rhombohedral Ba1 Ga1 In1 Pd1 [R3m, #160] by LDA (remark: doubtful: it includes the strain energy of another functional's geometry) => ΔH_f -0.54 eV per atom
tetragonal Ir3 Ni1 Ti4 [I4/mmm, #139] by r2SCAN => ΔH_f -0.79 eV per atom
FeCo2Sn3 [Cmmm] by r2SCAN => ΔH_f 0.06 eV per atom
tetragonal Co5 Sb2 Y2 [P4/mmm, #123] by PET-OMat-S (machine-learned potential) => ΔH_f -0.07 eV per atom
fluorite-type strontium fluoride by vdW-DF-cx => ΔH_f -4.03 eV per atom [observed: formation enthalpy = -1215 kJ/mol (298 K)]
Sr3PtIn3Sn2 [P-62m] by LDA (remark: doubtful: it includes the strain energy of another functional's geometry) => ΔH_f -0.69 eV per atom
rhombohedral F6 Sb1 Tl3 [R3, #146] by MS-PBEl (remark: doubtful: it includes the strain energy of another functional's geometry) => ΔH_f -1.87 eV per atom
Tl5TiF9 [Pmc21] by r2SCAN => ΔH_f -2.55 eV per atom